Pd8Al2Sb [C2/m, no. 12]
functional: r²SCAN
n(Pd 4d) per atom summed over filled states: 9.4
band center ε_4d − EF of occupied Pd states: -3.02 eV
n(Al 3p) per atom summed over filled states: 2.0
band center ε_3p − EF of occupied Al states: -3.90 eV
n(Sb 5s) per atom summed over filled states: 1.5
band center ε_5s − EF of occupied Sb states: -10.28 eV

Pt3Bi2S2 [C2/m, no. 12]
functional: r²SCAN
n(Pt 5d) per atom summed over filled states: 8.8
band center ε_5d − EF of occupied Pt states: -3.69 eV
n(Bi 6s) per atom summed over filled states: 1.9
band center ε_6s − EF of occupied Bi states: -11.36 eV
n(Bi 6p) per atom summed over filled states: 2.9
band center ε_6p − EF of occupied Bi states: -3.83 eV

Cu2AlGeTe4 [I-42m, no. 121]
functional: r2SCAN+rVV10
n(Te 5s) per atom summed over filled states: 1.7
band center ε_5s − EF of occupied Te states: -12.07 eV
n(Te 5p) per atom summed over filled states: 4.4
band center ε_5p − EF of occupied Te states: -3.61 eV

Sr3TeO4I2 [Amm2, no. 38]
functional: r²SCAN
n(O 2p) per atom summed over filled states: 5.2
normalized first moment of the occupied O 2p projected density of states about the VBM: -1.91 eV

Y3VPd12 [P4/mmm, no. 123]
functional: r²SCAN
n(Y 4d) per atom summed over filled states: 2.0
band center ε_4d − EF of occupied Y states: -2.86 eV
n(V 3d) per atom summed over filled states: 3.6
band center ε_3d − EF of occupied V states: -2.03 eV
n(Pd 4d) per atom summed over filled states: 9.3
band center ε_4d − EF of occupied Pd states: -2.75 eV

Cs2KAg2F7 [I4/mmm, no. 139]
functional: r²SCAN
n(Cs 5p) per atom summed over filled states: 5.9
band center ε_5p − EF of occupied Cs states: -6.99 eV
n(K 3p) per atom summed over filled states: 6.0
band center ε_3p − EF of occupied K states: -12.17 eV
n(Ag 4d) per atom summed over filled states: 9.4
band center ε_4d − EF of occupied Ag states: -2.85 eV

C6H10N8O8Zn3 [P21/c, no. 14]
functional: r2SCAN+rVV10
n(N 2p) per atom summed over filled states: 3.4
normalized first moment of the occupied N 2p projected density of states about the VBM: -4.25 eV
n(H 1s) per atom summed over filled states: 0.5
normalized first moment of the occupied H 1s projected density of states about the VBM: -5.79 eV

Ba2TaNb4O9 [P4/mmm, no. 123]
functional: r²SCAN
n(Ba 5p) per atom summed over filled states: 5.9
band center ε_5p − EF of occupied Ba states: -14.03 eV
n(Ta 5d) per atom summed over filled states: 2.6
band center ε_5d − EF of occupied Ta states: -6.31 eV
n(Nb 4d) per atom summed over filled states: 3.5
band center ε_4d − EF of occupied Nb states: -3.65 eV